MoK2O2S2 (space group C2/c); HSE12s; cell volume V: 676.5 Å³; number of formula units Z: 4; volume per atom: 24.16 Å³
BiAgCs2Br6 double perovskite; HSEsol; conventional cell volume: 1406 Å³; number of formula units Z: 4; volume per atom: 35.15 Å³
In2NSb (space group P-4m2); MACE-MPA-0 (machine-learned potential) (remark: doubtful: it relaxed to a cell whose proportions differ from the given one's by over 8%); conventional cell volume (4 atoms): 96.70 Å³
CrAgO2 (space group Cmcm); GGA-PBEsol; unit cell volume: 184.1 Å³; number of formula units Z: 4
AlPO4 (space group P2/c); r²SCAN; unit cell volume (12 atoms): 94.92 Å³; volume per atom: 7.910 Å³
SnGe2Se6 (space group C2/m); r2SCAN+rVV10 (remark: doubtful: it relaxed to a cell whose proportions differ from the given one's by over 8%); unit cell volume: 442.0 Å³; number of atoms in the cell: 18
GaBe2N2Cl (space group P-6m2); PET-MAD-S 1.6+D3(BJ) (machine-learned potential); cell volume: 58.37 Å³; number of formula units Z: 1
NiMg2Nd (space group Cmcm); r²SCAN; unit cell volume: 363.8 Å³; number of atoms in the cell: 16; volume per atom: 22.74 Å³